- Sn$_2$Ta$_2$SSe$_7$ (P3m1, No. 156): r2SCAN+D3(BJ) volume 24 Å³ per atom